Crystal & Symmetry & System & Theory & Remark & Electron effective mass [mₑ] \\
\hline
SrInF5 & C2/c & - & r2SCAN & - & 0.58 \\
CdPt3O6 & Cmmm & - & r2SCAN & - & 2.80 \\
Ge$_6$SnSi$_3$C$_6$ & Pm & -1% equibiaxial strain in (001) & rSCAN & - & 0.32 \\
TlInSeI$_6$ & I$\bar{4}$ & - & TM & - & 0.55 \\
Sr2AuAs & Fm-3m & - & r2SCAN+rVV10 & - & 0.16 \\
Rb$_2$Zn$_3$S$_4$ & Ibam & - & r2SCAN & - & 0.28 \\
Mg$_2$FeH$_6$ (magnesium iron hydride) & Fm$\bar{3}$m & - & PBEsol & - & 0.86 \\
NaBeCrS$_3$ & Cmcm & - & r2SCAN & - & 1.10 \\
Sb$_5$O$_7$I & P2$_1$/c & - & r2SCAN+rVV10 & - & 1.40 \\
BaOs(PO4)2 & C2/m & - & r2SCAN & - & 9.40 \\
NaInAs & C2/m & - & r2SCAN+rVV10 & - & 0.18 \\
CsSiSe3 & P-1 & - & PBEsol & doubtful: two programs disagree under PBEsol & 0.79 \\
C9H9NO2 & P-1 & - & r2SCAN+D3(BJ) & doubtful & 1.47 \\
Au2GeS3 & Cmc21 & - & r2SCAN+rVV10 & - & 0.44 \\
BiSb$_3$STe$_5$ & R3m & - & rVV10 & doubtful: the gap is so narrow that the bands may be inverted & 0.25 \\
Ga$_4$Al$_3$PAs$_6$ & R3m & - & PBEsol & - & 0.06 \\